Calculated properties

## wollastonite (CaSiO3) (P-1)
r²SCAN results
isochoric heat capacity (50 K): 10.0 J/(mol K)
isochoric heat capacity (100 K): 32.5 J/(mol K)
isochoric heat capacity (200 K): 66.0 J/(mol K)
isochoric heat capacity (298 K): 85.0 J/(mol K)
isochoric heat capacity (600 K): 110.0 J/(mol K)
isochoric heat capacity (1000 K): 118.5 J/(mol K)
experiment: heat capacity = 85.24 J/(mol K) (β, wollastonite, triclinic, 298 K)

## V3B4 (Immm)
PBEsol+DMFT results
electronic heat capacity coefficient γ: 7.903 mJ/(mol K²)

## PdAu₂Sn₂ (C2/c)
r²SCAN results
energy above hull: 89 meV/atom
cohesive energy: 3.67 eV/atom
states at Fermi level: 0.31 per eV per atom
unenhanced Sommerfeld coefficient: 3.70 mJ/(mol K²)
density: 12.29 g/cm³
formation energy with spin-orbit coupling: -0.169 eV/atom

## Cu₂PtTe₆ (P-31m)
r2SCAN+rVV10 results
energy above hull: 22 meV/atom
cohesive energy: 3.42 eV/atom
states at Fermi level: 0.40 per eV per atom
unenhanced Sommerfeld coefficient: 8.55 mJ/(mol K²)
density: 8.41 g/cm³
formation energy with spin-orbit coupling: -0.146 eV/atom

## Zn₂SiAs₃ (Imm2)
r²SCAN results
energy above hull: 54 meV/atom
cohesive energy: 2.91 eV/atom
states at Fermi level: 0.19 per eV per atom
unenhanced Sommerfeld coefficient: 2.64 mJ/(mol K²)
density: 4.93 g/cm³

## RhPd3 (Pmmm)
PBEsol+DMFT results
electronic heat capacity coefficient γ: 25.236 mJ/(mol K²)

## Ti₃Ru₂Sn₃ (P-62m)
r²SCAN results
energy above hull: 99 meV/atom
cohesive energy: 4.97 eV/atom
states at Fermi level: 0.36 per eV per atom
unenhanced Sommerfeld coefficient: 6.72 mJ/(mol K²)
density: 8.22 g/cm³
formation energy with spin-orbit coupling: -0.414 eV/atom

## Mo2O3 (R-3c)
r2SCAN+U results
isochoric heat capacity (50 K): 10.5 J/(mol K)
isochoric heat capacity (100 K): 35.0 J/(mol K)
isochoric heat capacity (200 K): 74.0 J/(mol K)
isochoric heat capacity (298 K): 95.5 J/(mol K)
isochoric heat capacity (600 K): 116.0 J/(mol K)
isochoric heat capacity (1000 K): 121.5 J/(mol K)

## Sr₂Au₃In₄Bi (P-4m2)
r²SCAN results
energy above hull: 81 meV/atom
cohesive energy: 3.12 eV/atom
states at Fermi level: 0.32 per eV per atom
unenhanced Sommerfeld coefficient: 7.6 mJ/(mol K²)
density: 9.00 g/cm³
formation energy with spin-orbit coupling: -0.545 eV/atom

## Sc₂TaRu₅B₂ (P4/mbm)
r²SCAN results
energy above hull: 7 meV/atom
cohesive energy: 6.63 eV/atom
states at Fermi level: 0.59 per eV per atom
unenhanced Sommerfeld coefficient: 13.8 mJ/(mol K²)
density: 9.76 g/cm³
formation energy with spin-orbit coupling: -0.642 eV/atom

## La₂GeP (Cmcm)
r2SCAN+rVV10 results
energy above hull: 6 meV/atom
cohesive energy: 5.40 eV/atom
states at Fermi level: 0.39 per eV per atom
unenhanced Sommerfeld coefficient: 3.72 mJ/(mol K²)
density: 5.76 g/cm³

## Mg₂CoAg (P4/mmm)
r²SCAN results
remark: doubtful: a missing or small moment may come from starting with too little spin, or none
lowest optical phonon at the zone centre (negative if imaginary): 123.0 cm⁻¹
mean linear thermal expansion coefficient at 300 K: 16.49 10⁻⁶/K
mean Grüneisen parameter at 300 K: 1.702
heat capacity at constant pressure at 300 K: 95.40 J/(mol K)
entropy at 298.15 K: 124.36 J/(mol K)

## Hf₂Ni₂Cu₃ (C2/m)
r²SCAN results
energy above hull: 46 meV/atom
cohesive energy: 5.10 eV/atom
states at Fermi level: 0.60 per eV per atom
unenhanced Sommerfeld coefficient: 9.87 mJ/(mol K²)
density: 11.27 g/cm³
formation energy with spin-orbit coupling: -0.283 eV/atom

## silver antimony selenide (AgSbSe2) (Cm)
r2SCAN+rVV10 results
energy above hull: 32 meV/atom
cohesive energy: 3.04 eV/atom
states at Fermi level: 0.02 per eV per atom
unenhanced Sommerfeld coefficient: 0.20 mJ/(mol K²)
density: 6.59 g/cm³
formation energy with spin-orbit coupling: -0.194 eV/atom
experiment: AgSbSe2 (Fm-3m): formation enthalpy = -91 kJ/mol (298 K, EMF); AgSbSe2 (halite, Fm-3m): density = 6.6 g/cm³

## Ba₄RhSbO₈ (Cmmm)
r²SCAN results
vibrational entropy (50 K): 31 J/(mol K)
vibrational entropy (100 K): 108 J/(mol K)
vibrational entropy (200 K): 251 J/(mol K)
vibrational entropy (298 K): 361 J/(mol K)
vibrational entropy (600 K): 582 J/(mol K)
vibrational entropy (1000 K): 756 J/(mol K)

## amorphous Sn36In35Zr17Zn12 oxide
r2SCAN+rVV10 results
remark: a learned potential made the glass
vibrational entropy at 300 K: 2.50 k_B per atom
zero-point energy: 64.6 meV/atom

## CaAuGaAl (C2/m)
r²SCAN results
energy above hull: 47 meV/atom
cohesive energy: 3.61 eV/atom
states at Fermi level: 0.27 per eV per atom
unenhanced Sommerfeld coefficient: 2.52 mJ/(mol K²)
density: 7.03 g/cm³
formation energy with spin-orbit coupling: -0.651 eV/atom

## Am₂Ta₂O₇ (Fd-3m)
r²SCAN results
energy above hull: 26 meV/atom
cohesive energy: 6.82 eV/atom
states at Fermi level: 0.56 per eV per atom
unenhanced Sommerfeld coefficient: 14.6 mJ/(mol K²)
density: 10.63 g/cm³
formation energy with spin-orbit coupling: -3.140 eV/atom

## WMo₃S₄Se₂Te₂ (P3m1), ordering with P3m1 symmetry, 0% of pairs unlike
PBEsol+DMFT results
electronic heat capacity coefficient γ: 1.92 mJ/(mol K²)

## CaAu₆Sb₂ (C2/m)
r²SCAN results
energy above hull: 97 meV/atom
cohesive energy: 3.30 eV/atom
states at Fermi level: 0.32 per eV per atom
unenhanced Sommerfeld coefficient: 6.75 mJ/(mol K²)
density: 11.93 g/cm³
formation energy with spin-orbit coupling: -0.220 eV/atom

## Rh₄AuZn₅ (P4/mmm)
r²SCAN results
energy above hull: 21 meV/atom
cohesive energy: 3.68 eV/atom
states at Fermi level: 0.34 per eV per atom
unenhanced Sommerfeld coefficient: 8.0 mJ/(mol K²)
density: 11.32 g/cm³
formation energy with spin-orbit coupling: -0.421 eV/atom

## molybdenum mononitride (MoN) (Pm-3m)
PBEsol+DMFT results
electronic heat capacity coefficient γ: 2.294 mJ/(mol K²)

## Sc₂Hf₂Zr₃ (C2/m)
r²SCAN results
energy above hull: 72 meV/atom
cohesive energy: 5.36 eV/atom
states at Fermi level: 0.92 per eV per atom
unenhanced Sommerfeld coefficient: 15.26 mJ/(mol K²)
density: 7.39 g/cm³
formation energy with spin-orbit coupling: 0.049 eV/atom

## PbYbCuSe₃ (Pnma)
r²SCAN results
energy above hull: 13 meV/atom
cohesive energy: 3.79 eV/atom
states at Fermi level: 0.69 per eV per atom
unenhanced Sommerfeld coefficient: 9.78 mJ/(mol K²)
density: 7.78 g/cm³
formation energy with spin-orbit coupling: -1.040 eV/atom
experiment: PbYbCuSe3 (orthorhombic): density = 8.034 g/cm³ (calculated from X-ray cell)